Compound & Symmetry & Case & Functional & Remark & Result \\
\hline
Mo₂GaN & #194 & - & DFT-r2SCAN & - & E_f -0.20 eV per atom \\
BaSnOS & #57 & - & DFT-HSE06 & - & computed smallest valence-to-conduction band separation at the same k-point 3.41 eV; bandgap calculated with spin–orbit coupling (SOC) 3.39 eV; computed smallest direct gap including spin–orbit coupling (SOC) 3.40 eV \\
ThMn12-type LaFe₁₂ & - & - & DFT-r2SCAN & - & electric field gradient (EFG) V_zz at lanthanum nuclei 13.1 ×10²¹ V/m²; EFG asymmetry parameter η at the La site 0.00; La quadrupolar coupling constant C_Q (absolute value) 65.5 MHz; highest ν_NQR(La) 14.0 MHz \\
half-Heusler NbIrSn & - & - & DFT-r2SCAN & - & largest thickness-shear coupling k² 4.4 %; maximum e_31,f 1.16 C m⁻²; largest piezoelectric energy harvesting (PEH) figure of merit 5.0 GPa \\
amorphous germanium-arsenic-tellurium-selenium (10 at.% Ge, 19 at.% As, 21 at.% Te and 50 at.% Se) & - & - & DFT-r2SCAN & a learned potential made the glass & static relative permittivity ε_r 13.163 \\
Cs₂MgTe₂ & #36 & - & r2SCAN, of the electrons alone, at long wavelengths & - & birefringence δ 0.104; refractive index 2.075 \\
CaZn₇O₈ & #156 & - & DFT-r2SCAN & - & magnetic moment 0.00 Bohr magnetons per atom \\
Sr₂PtAgIn₄ & #38 & - & DFT-r2SCAN & - & density of states at the Fermi level with spin-orbit coupling 0.38 per eV per atom \\
Sr₂Pt₂Sn & #71 & - & DFT-r2SCAN & - & atomic volume 25.1 A^3/atom \\
FeGa₃ & #136 & - & DFT-r2SCAN & - & static ε_r 39.7 \\
Cs₂CoS₂ & #72 & - & r2SCAN+rVV10 & - & Co quadrupolar coupling constant C_Q (absolute value) 25.1 MHz; highest ν_NQR(Co) 5.26 MHz; electric field gradient (EFG) V_zz at sulfur nuclei -3.93 ×10²¹ V/m²; EFG asymmetry parameter η at the S site 0.13; S quadrupolar coupling constant C_Q (absolute value) 6.59 MHz; highest ν_NQR(S) 3.31 MHz \\
α-GaO(OH) & #62 & at 300 K & DFT-r2SCAN & - & lattice thermal conductivity along the a axis 8.7 W m⁻¹ K⁻¹; lattice thermal conductivity along [010] 18 W m⁻¹ K⁻¹; κ_lat (c axis) 9.7 W m⁻¹ K⁻¹ \\